Ga2La3Zn3 in No. 63; r2SCAN meta-GGA; mean ε2 of the transitions between bands from 800 to 2500 nm: 38.7; mean absorption of a small sphere in water from 700 to 1350 nm: 4.7 μm² per μm³; mean absorption of a small sphere in water from 400 to 700 nm: 15.5 μm² per μm³
Fe6Ta7 in No. 166; r2SCAN meta-GGA; mean ε2 of the transitions between bands from 800 to 2500 nm: 60.6; mean absorption of a small sphere in water from 700 to 1350 nm: 3.6 μm² per μm³; mean absorption of a small sphere in water from 400 to 700 nm: 11.7 μm² per μm³